Ni15CrSi8O32 [C2/m] by r2SCAN+U => density 5.27 g/cm3
Ba3ZrV2O9 [C2] by r2SCAN+U => per-atom electron population of the occupied O(2p) states 5.1, band center ε_2p − E_VBM of occupied O states -3.14 eV
ZrNbRh6 [No. 194] by r²SCAN (remark: metallic, and in good metals electrons carry most of the heat) => K/G 1.96, longitudinal wave velocity 6.13 km s⁻¹, transverse sound velocity 3.38 km s⁻¹, average sound speed v_avg 3.77 km s⁻¹, Debye temperature 457 K, κ_min 1.2 W/(m·K)
Mg2IrAg [Fm-3m] by r²SCAN => Ir 5d partial density of states at the Fermi level per eV per Ir atom 0.46, Ag 4d partial density of states at the Fermi level per eV per Ag atom 0.058
Ni17S18 [No. 166] by r²SCAN => Ni 3d partial density of states at the Fermi level per eV per Ni atom 0.24, S 3p partial density of states at the Fermi level per eV per S atom 0.42
GaAl2N3 [Cm], Si on Ga's site, site 2a at 0 0 0, in the growth that favours it most by r2SCAN with HSE06 band edges => defect formation energy at the valence band maximum (q = +1) -2.73 eV, defect formation energy at the valence band maximum (q = 0) 1.91 eV
nickel (100)–monolayer tungsten diselenide interface by r2SCAN+rVV10 => work per unit area to rigidly separate the interface 1.232 J/m², equilibrium interlayer distance d_eq 2.227 Å, contact work function 5.077 eV, vacuum level change (sheet-covered minus bare surface) -0.787 eV
3C-SiC [F-43m], Mn on Si's site, in the growth that favours it most by r2SCAN with HSE06 band edges => defect formation energy at the valence band maximum (q = 0) 2.52 eV, defect formation energy at the valence band maximum (q = -1) 4.53 eV, defect formation energy at the valence band maximum (q = -2) 7.02 eV
Hf3GeO8 [No. 215], hafnium self-interstitial by DD-RSH-CAM => (-2/-3) defect level above the top of the valence band 6.54 eV, (-2/-3) defect level below the bottom of the conduction band 0.66 eV, (-3/-4) defect level above the top of the valence band 6.99 eV, (-3/-4) defect level below the bottom of the conduction band 0.21 eV
GaCrTeO6 [No. 102] by r2SCAN+U => calculated direct band gap 2.44 eV, calculated band gap with SOC 2.26 eV
Ag3Sn–diamond (001) interface by r2SCAN with HSE06 band edges (remark: this method failed its lab check) => Schottky barrier Φ_n 4.30 eV, Schottky barrier Φ_p 1.00 eV
Sc2BiSbO8 [No. 65] by PBE0-1/3 => calculated bandgap energy 3.56 eV
Co2Ir(100) surface [No. 8], outermost layer half a plane of Ir, subsurface Co and Ir and, on the other side, outermost layer half a plane of Ir, subsurface Co by r²SCAN => average surface energy of the two slab faces 2.57 J/m², mean surface stress (f_xx + f_yy)/2 (tension positive) 1.9 N/m
Mg3Nb2O8 [No. 64], oxygen-site nitrogen, site 8f at 0 0.0 0.24 by HSE06 => (+1/0) defect level above the top of the valence band 1.30 eV, (+1/0) defect level below the bottom of the conduction band 4.81 eV, (0/-1) defect level above the top of the valence band 2.23 eV, (0/-1) defect level below the bottom of the conduction band 3.88 eV
Pnma tin monosulfide (100)/I-42d magnesium silicon arsenide (100) by r2SCAN+rVV10 with HSE06 band edges => VBO (SnS relative to MgSiAs2) -0.48 eV, CBO (SnS relative to MgSiAs2) -1.00 eV
Fr2BeTe2 [Ibam] by r2SCAN+rVV10 => tellurium electric field gradient (V_zz) -16.0 ×10²¹ V/m², EFG asymmetry parameter η at the Te site 0.44
perovskite NdTiO3 by r2SCAN+U => rms vibrational amplitude of Nd in the a direction at 298 K 0.070 Å, √⟨u_b²⟩ of Nd at 298 K 0.071 Å, rms vibrational amplitude of neodymium in the c direction at 298 K 0.072 Å, rms vibrational amplitude of Ti in the a direction at 298 K 0.062 Å, √⟨u_b²⟩ of Ti at 298 K 0.060 Å, rms vibrational amplitude of titanium in the c direction at 298 K 0.061 Å
BaMo2(PO4)3 [No. 167] by r2SCAN+U => imaginary part of the dielectric constant due to interband transitions at 3 eV 0.38, imaginary part of the dielectric constant due to interband transitions at 5 eV 0.19
ordered Sr2.5Ca0.5Zn2 [No. 123] by r²SCAN => bare conduction-electron plasma energy E_p 3.69 eV, minimum principal-axis bare plasma energy ħω_p,min 3.13 eV, lowest plasmon energy 9.27 eV, plasmonic quality factor −ε_1/ε_2 at 633 nm 0.97, solar-weighted absorptance of an optically thick sample 31 %, visible light transmission (VLT) through a 10 nm film 48 %
Mg3MnS4 [P2/c], at 600 K by r²SCAN => phonon thermal conductivity (κ_ph) 2.8 W/(m·K), phonon thermal conductivity of the isotopically pure crystal 2.8 W/(m·K), κ_lat (grain size 100 nm) 2.2 W/(m·K), phonon thermal diffusivity 1.2 mm²/s, isochoric heat capacity per unit volume 2.30 MJ/(m³ K), heat-capacity-weighted relative anharmonic linewidth (% of phonon frequency) 5.8
HfIrAl [No. 63], 193Ir Mössbauer spectrum by r²SCAN => δ_IS (Ir, rel. to Ir metal) 1.45 mm/s
K2BaCaNb2O8 [P-3m1] by r²SCAN => lattice mismatch strain on 4H-SiC(0001) (best symmetry-preserving match) 1.8 %, MCIA on 4H-SiC(0001) (mismatch ≤ 2%) 33 Å², strain ε of the best simple, symmetry-retaining epitaxial fit to 4H-SiC(0001) 1.8 %, misfit strain for the best simple match to 4H-SiC(0001) 1.8 %
Pd2AuSnSb [No. 156], neutral antimony monovacancy, 30-atom cell by PBEsol => density of states within about 0.4 eV of the Fermi energy 0.384 states/eV per atom
Mn6GePo4 [P4/n] by r2SCANh => r2SCANh band gap 0.93 eV, offset of the lowest direct bandgap above the fundamental bandgap with the r2SCANh hybrid functional 0.00 eV